{"formula": "PdRh₆Ir", "sg": "P4/mmm, no. 123", "case": "Pd-site Cu (CuPd), on 1 of 4 sublattice sites", "xc": "r²SCAN", "unit-cell parameter a [Å]": 3.807, "unit-cell edge length c [Å]": 7.632, "average nearest-neighbor distance at the 12-coordinate dopant site [Å]": 2.692, "ΔV/V (per-atom volumes) [%]": -0.606}